Calculated properties

W$_2$O$_2$Cl$_5$F (C2/m, #12) | r2SCAN+rVV10 | unit-cell volume 451.5 Å³ | number of atoms in the cell 20
V$_{13}$O$_{16}$ (I$\bar{4}$3m, #217) | r²SCAN | unit-cell volume 591.0 Å³ | number of formula units Z 2
SrSnS$_2$ (Cm, #8) | PBEsol | unit-cell volume (Z = 2) 204.1 Å³
Ba$_3$Y(PO$_4$)$_3$ (R3c, #161) | r²SCAN | unit-cell volume (hexagonal axes, 114 atoms) 1794 Å³ | volume per atom 15.74 Å³